First-principles data

According to r²SCAN, LiYH4 [Pban] has a magnetic moment per formula unit of 0.00 μB.
According to r²SCAN, RbLuSn [P4/nmm, #129] has a magnetic moment of 0.00 μB per formula unit.
At the r²SCAN level, Li5Mn2BiP2 [I4/mmm, #139] shows a magnetic moment of 0.00 μB/formula unit.
At the HISS level, CsRbMn2Br6 [P-6m2, #187] (remark: not the ground state) shows a M_tot per f.u. of 10.0 μB.